Computed values

Ca4GeS5 (No. 79)
functional: DFT (PBEsol)
lowest optical phonon at the zone centre (negative if imaginary): 80.33 cm⁻¹
mean electronic relative permittivity: 6.581
long-wavelength refractive index (mean over directions): 2.565
birefringence (extraordinary less ordinary index): 0.095

W5Nb3 (P-4m2)
functional: PET-MAD-S 1.6 (machine-learned potential)
lowest optical phonon at the zone centre (negative if imaginary): 100.3 cm⁻¹

La4O (No. 221), biaxially strained by -0.8% in the (110) plane
functional: DFT (PBEsol)
lowest optical phonon at the zone centre (negative if imaginary): 77.72 cm⁻¹

CaC2 (No. 136)
functional: r²SCAN+rVV10
lowest optical phonon at the zone centre (negative if imaginary): -85.69 cm⁻¹